Simulation summary

According to revTPSS, Sn2STe in P4/mmm has a cell volume of 113.1 Å³ and a number of atoms in the cell of 4.
According to r2SCANh, ilmenite-type lithium metaarsenate has a conventional cell volume (hexagonal axes, Z = 6) of 281.4 Å³ and a volume per atom of 9.380 Å³.
At the r2SCAN level, tetragonal aluminium antimonate in I4_1md, tetragonal shows a volume of the unit cell of 245.0 Å³ and a number of atoms in the cell of 24.
According to SCAN+rVV10, trigonal CdHg2SeTe2 in P3m1, trigonal has a conventional cell volume (6 atoms) of 193.9 Å³.
At the PBEsol level, tetragonal AgCsI6Pb2 in P4/mmm, tetragonal shows a cell volume V of 467.1 Å³, a number of formula units Z of 1 and a volume per atom of 46.71 Å³.
According to r2SCAN, cubic MgPt in Pm-3m, cubic has a unit-cell volume (2 atoms) of 30.86 Å³ and a volume per atom of 15.43 Å³.
At the r2SCAN level, cubic dichromium phosphide in Fm-3m, cubic (remark: doubtful) shows a cell volume (Z = 4) of 175.3 Å³.
According to r2SCAN+rVV10, monoclinic HgKPS4 in P2_1/m, monoclinic has a unit-cell volume (14 atoms) of 343.1 Å³.
At the r2SCAN level, orthorhombic SnTl3Zr12 in Pmmm, orthorhombic shows a unit-cell volume (Z = 1) of 360.2 Å³.
According to r2SCAN, Pt5GeSi in P4/mmm has a volume of the unit cell (Z = 1) of 107.2 Å³ and a volume per atom of 15.32 Å³.
According to r2SCAN, Cs2UO4 in I4/mmm has a cell volume (Z = 2) of 290.4 Å³ and a volume per atom of 20.74 Å³.
According to HSE06, monoclinic ordered In0.625Ga0.375Bi in C2/m, monoclinic has a volume of the conventional unit cell (32 atoms) of 920.3 Å³.
At the r2SCAN level, monoclinic Ca3O6Y2 in C2, monoclinic shows a conventional cell volume (22 atoms) of 328.2 Å³ and a volume per atom of 14.92 Å³.
At the PET-OMAD-S (machine-learned potential) level, tetragonal ordered Hf0.5Zr0.5C in P4/mmm, tetragonal shows a cell volume V of 49.95 Å³ and a number of atoms in the cell of 4.
At the PET-MAD-S 1.6 (machine-learned potential) level, trigonal CN2V2W in P3m1, trigonal shows a unit-cell volume (6 atoms) of 55.56 Å³.
At the LDA level, cubic Co2NiTe4 in Fd-3m, cubic shows a unit cell volume (Z = 8) of 1134 Å³.
At the r2SCAN-L level, tetragonal platinous sulfide in P4_2/mmc, tetragonal shows a volume of the conventional unit cell (Z = 2) of 76.16 Å³.
According to PBEsol, monoclinic GeNa6O8W in P2, monoclinic has a conventional cell volume (16 atoms) of 188.3 Å³ and a volume per atom of 11.77 Å³.
According to PBE, ZrRuSi2 in Pmc21 has a cell volume V (Z = 2) of 128.5 Å³.
At the PBEsol level, rhombohedral elemental gallium in R-3m, rhombohedral shows a unit-cell volume (hexagonal axes) of 775.6 Å³, a number of atoms in the cell of 36 and a volume per atom of 21.54 Å³.
According to PBE, tetragonal As2MnNa2Zn in P-4m2, tetragonal has a conventional cell volume of 123.4 Å³, a number of formula units Z of 1 and a volume per atom of 20.56 Å³.
According to r2SCAN+rVV10, CsSnCl3 in R3m has a unit cell volume (hexagonal axes) of 509.9 Å³ and a number of atoms in the cell of 15.
According to r2SCAN+rVV10, monoclinic HfS4Tl4 in P2_1/c, monoclinic has a unit cell volume (Z = 4) of 1034 Å³.
According to MS2, cubic AuMoNbTa in F-43m, cubic has a conventional cell volume (Z = 4) of 271.9 Å³ and a volume per atom of 17.00 Å³.